r2SCAN run on PtIr3B3 (space group #148) finished: cell volume V (hexagonal axes, Z = 6) = 520.0 Å³
r2SCAN run on SnKS2 (space group #166) finished: cell volume V (hexagonal axes, 12 atoms) = 306.0 Å³
SCAN run on InAlGe2 (space group P4/mmm) finished: cell volume V = 79.46 Å³, number of atoms in the cell = 4
r2SCAN run on Zn4IrSc (space group #216) finished: cell volume V (Z = 4) = 340.8 Å³
PBEsol run on MgSiP2 (space group Pna21) finished: cell volume V (16 atoms) = 333.4 Å³
PBEsol run on Al4Ni3Co (space group #47) finished: cell volume V = 92.87 Å³, number of atoms in the cell = 8, volume per atom = 11.61 Å³
rVV10 run on ordered In2Se2.5S0.5 (space group #8) finished: cell volume V = 530.2 Å³, number of atoms in the cell = 20, volume per atom = 26.51 Å³
r2SCAN+U run on Tc2NiLiO8 (space group #164) finished: cell volume V (12 atoms) = 152.3 Å³, volume per atom = 12.69 Å³
MACE-MPA-0 (machine-learned potential) run on NiHfP (space group #187) finished: cell volume V (3 atoms) = 43.39 Å³
PBEsol run on ordered Ge0.125Si0.875 (space group #121) finished: cell volume V (16 atoms) = 325.7 Å³
PET-OMAD-S (machine-learned potential) run on K (space group #229) finished: cell volume V (2 atoms) = 141.2 Å³, volume per atom = 70.58 Å³
SCAN+rVV10 run on InAgI4 (space group #82) finished: cell volume V = 482.2 Å³, number of formula units Z = 2